We ran HSE06 + SOC on holes in GaAl2As3 [Cc, #9] and found that its Seebeck coefficient at 600 K (doping 1e+18 per cm³) is 595 μV/K, its Seebeck coefficient at 600 K (doping 1e+19 per cm³) is 398 μV/K, its Seebeck coefficient at 600 K (doping 1e+20 per cm³) is 211 μV/K and its Seebeck coefficient at 600 K (doping 1e+21 per cm³) is 84 μV/K.
We ran vdW-DF-C09 on RbHgScF6 [P312, #149] (+2.4% uniaxial deformation along [11-20]) and found that its energy relative to the unstrained cell is 0.852 meV/atom and its uniaxial stress, positive in tension is 0.671 GPa.
We ran r2SCAN+rVV10 on C14H17ClN2O3 [P-1] and found that its electrons per atom (filled shells, C 2p) is 2.7, its band centre from the valence band top (filled shells, C 2p) is -5.11 eV, its electrons per atom (filled shells, H 1s) is 0.7, its band centre from the valence band top (filled shells, H 1s) is -5.36 eV, its electrons per atom (filled shells, O 2p) is 4.5 and its band centre from the valence band top (filled shells, O 2p) is -4.10 eV.
We ran r2SCAN+rVV10 on La4Se7S [P1] and found that its distance to the next valence band is 0.01 eV.
When the TaC/3C-SiC (100) interface is calculated with r2SCAN, the interface energy is 2.34 J/m².
When Na3Ce2AcTe6 [C2/m] is calculated with r2SCAN+rVV10 shifted to the HSE06 gap, the refractive index at long wavelengths is 2.36, the electronic permittivity is 5.58, the refractive index at 589 nm is 2.51, the birefringence at long wavelengths is 0.106, the birefringence at 589 nm is 0.137 and the onset of direct absorption at 1 per μm is 3.36 eV.
When RbCr(C2O4)2·2H2O [C2/m, #12] is calculated with r2SCAN+U, the highest phonon frequency is 3312 cm-1, the highest longitudinal phonon frequency at gamma is 3312 cm-1, the mean phonon frequency is 793 cm-1, the Debye temperature of the mean phonon frequency is 1521 K, the widest phonon gap is 1398 cm-1 and the zero point energy is 147.4 meV/atom.
We ran r2SCAN on Sc3Si2 [P4/mbm, #127] (remark: metallic, and in good metals electrons carry most of the heat) and found that its electronic thermal conductivity by Wiedemann Franz at 300 K is 12 W/(m K), its bulk over shear modulus is 1.40, its longitudinal sound speed is 7.54 km/s, its transverse sound speed is 4.56 km/s, its mean sound speed is 5.04 km/s, its Debye temperature is 559 K and its minimum lattice thermal conductivity is 1.3 W/(m K).
When SrMg7O8 [P3m1, #156] is calculated with rigid-ion Morse (force field), the lowest optical phonon at the zone centre (negative if imaginary) is 84.92 cm⁻¹.
When S at the O position in Ca6Al2O [C2/m, #12] (substituted fraction x = 1/4) is calculated with r2SCAN, the density of states within about 0.4 eV of the Fermi level is 0.703 states/eV per atom.
We ran r2SCAN+rVV10 with HSE06 band edges on Zr at the Sc position in YSc2In3Se6 [C2/m, #12] and found that its transition level above valence band (+1/0) is 0.30 eV and its transition level below conduction band (+1/0) is 0.43 eV.
When BaYMn2O5 [P4/nmm, #129] is calculated with r2SCAN+U, the absorption of a small sphere in water (400 to 700 nm) is 3.4 μm²/μm³ and the absorption of a small sphere in water (700 to 1350 nm) is 10 μm²/μm³.
When FeCo4Pt3 [Immm, #71] is calculated with r2SCAN, the magnetisation is 1.36 T and the spin polarisation at Fermi level is -65 %.
We ran r2SCAN on Tb2Te4O11 [C2/c, #15] (at a temperature of 600 K) and found that its lattice thermal conductivity within one 100 nm grain (a) is 1.7 W/(m K), its lattice thermal conductivity within one 100 nm grain (b) is 1.3 W/(m K) and its lattice thermal conductivity within one 100 nm grain (c) is 1.2 W/(m K).
When a-Zr0.7Y0.21Hf0.09O1.676N0.146 is calculated with r2SCAN+rVV10 (remark: a learned potential made the glass), the harmonic heat capacity (100 K) is 0.168 J/(g K), the harmonic heat capacity (150 K) is 0.262 J/(g K), the harmonic heat capacity (200 K) is 0.334 J/(g K), the harmonic heat capacity (250 K) is 0.387 J/(g K), the harmonic heat capacity (300 K) is 0.424 J/(g K) and the harmonic heat capacity (400 K) is 0.471 J/(g K).
We ran r2SCAN+rVV10 on C11H10O4 [P-1, #2] and found that its electron mass (at 13° from c) is 11 m_e and its electron mass (at 22° from a) is 22 m_e.
We ran r2SCAN+U on CaCu3Sn4O12 [Im-3] and found that its energy of formation is -1.8 eV/atom.
We ran r2SCAN + SOC on ordered WSe0.5S1.5 [Pm, #6] (remark: The undoped crystal's own electrons and holes change the coefficient by 10 μV/K or more up to 10¹⁸ per cm³ at 900 K, and the second set's often at heavier doping and lower temperature too. Those values hang on the gap, and on giving electrons and holes the same relaxation time. r2SCAN usually makes a gap too narrow. HSE06 gives these bands a gap of 1.39 eV) and found that its undoped Seebeck coefficient (600 K) is -102 μV/K and its undoped Seebeck coefficient (900 K) is -63 μV/K.
When TlBaVF6 [P3m1, #156] is calculated with r2SCAN+U, the field gradient Vzz (Tl) is 0.096 ×10²¹ V/m², the field gradient's asymmetry (Tl) is 0.00, the field gradient Vzz (Ba) is -3.37 ×10²¹ V/m², the field gradient's asymmetry (Ba) is 0.00, the quadrupole coupling size (Ba) is 19.2 MHz and the highest NQR line (Ba) is 9.62 MHz.
We ran r2SCAN with HSE06 band edges on Te vacancy in BiGaTeO6 [P312] (in the growth that favours it most) and found that its formation energy with Fermi level in mid gap is 5.46 eV.
We ran CCSD(T) embedded in RPA+ on Zn diffusing interstitially in AlN (neutral) (remark: this method missed its lab check) and found that its migration barrier (within the (0 0 1) plane) is 0.44 eV.
We ran r2SCAN+rVV10 on BaSnTe3 [C2/m, #12] and found that its mean electron mass is 0.24 m_e.
When Ge2VO6 [P2_1/c, #14] is calculated with r2SCAN+U, the magnetisation is 0.10 T.
When a Sn antisite on the Al site in CuAlSnSe4 [I-4, #82] is calculated with HSE06 (remark: further charges may be stable), the transition level above valence band (+1/-1) is 1.49 eV and the transition level below conduction band (+1/-1) is 0.10 eV.
When Si at the Al position in CaTi2O4-type MgAl2O4 is calculated with r2SCAN with HSE06 band edges, the unpaired electrons (charge +1) is 0.00, the unpaired electrons (charge 0) is 1 and the unpaired electrons (charge -1) is 0.00.
We ran PET-MAD-S 1.6 (machine-learned potential) on Ni2Au3CuSn6 [P-31c] (at 8 GPa) and found that its volume is 19 Å³/atom.
We ran AM05 on Rh5Al3 [Cmmm, #65] (under biaxial strain of +0.5% in the (001) plane) and found that its density of states within about 0.2 eV of the Fermi level is 0.676 states/eV per atom.
When TiNb3O6 [R-3, #148] is calculated with HSE06, the net moment is 0.0 μB/atom.
We ran r2SCAN on Nb4Ni5Sn5 [I-4] and found that its electron density of states mass is 2.1 m_e, its effective density of conduction states at 300 K is 7.8e+19 per cm³, its distance to the next conduction band is 0.07 eV, its hole mass is 2.3 m_e, its hole density of states mass is 5.8 m_e and its effective density of valence states at 300 K is 3.5e+20 per cm³.
When the NiBr2 bilayer is calculated with r2SCAN+rVV10 (remark: this method failed a lab check: normal stiffness), the normal stiffness is 47.0 GPa/nm.
We ran r2SCAN+rVV10 with HSE06 band edges on Li at the Mg position in CaAl2Si2-type BaMg2As2 (at the allowed chemical potentials that minimize its formation energy) (remark: further charges may be stable) and found that its formation energy with Fermi level at valence band top (charge 0) is 0.92 eV and its formation energy with Fermi level at valence band top (charge -1) is 1.08 eV.
When FrVCl3 [P6_3/mmc, #194] is calculated with r2SCAN+U+rVV10, the mean field temperature is 491 K, the Curie Weiss temperature is -522 K, the magnon bandwidth is 82 meV and the fastest magnon speed is 37 km/s.